When hole carriers in ClNdTe (P4/nmm, #129) is calculated with HSE06, the Seebeck coefficient at 900 K and a carrier concentration of 1e+18 cm⁻³ is 610 μV/K, the Seebeck coefficient at 900 K and a carrier concentration of 1e+19 cm⁻³ is 440 μV/K, the Seebeck coefficient at 900 K and a carrier concentration of 1e+20 cm⁻³ is 246 μV/K and the Seebeck coefficient at 900 K and a carrier concentration of 1e+21 cm⁻³ is 94 μV/K.
We ran HSE06+SOC on electron carriers in AlCOSc (P63mc, #186) and found that its Seebeck coefficient at 900 K and a carrier concentration of 1e+18 cm⁻³ is -738 μV/K, its Seebeck coefficient at 900 K and a carrier concentration of 1e+19 cm⁻³ is -539 μV/K, its Seebeck coefficient at 900 K and a carrier concentration of 1e+20 cm⁻³ is -343 μV/K and its Seebeck coefficient at 900 K and a carrier concentration of 1e+21 cm⁻³ is -162 μV/K.
We ran HSE06+SOC on holes in GaAlO2 (R-3m) and found that its Seebeck coefficient at 900 K and a carrier concentration of 1e+18 cm⁻³ is 59 μV/K, its Seebeck coefficient at 900 K and a carrier concentration of 1e+19 cm⁻³ is 72 μV/K and its Seebeck coefficient at 900 K and a carrier concentration of 1e+20 cm⁻³ is 83 μV/K.
We ran HSE06+SOC on holes in Mg6CdZnO8 (P4/mmm) and found that its Seebeck coefficient at 900 K and a carrier concentration of 1e+18 cm⁻³ is 607 μV/K, its Seebeck coefficient at 900 K and a carrier concentration of 1e+19 cm⁻³ is 409 μV/K, its Seebeck coefficient at 900 K and a carrier concentration of 1e+20 cm⁻³ is 212 μV/K and its Seebeck coefficient at 900 K and a carrier concentration of 1e+21 cm⁻³ is 69 μV/K.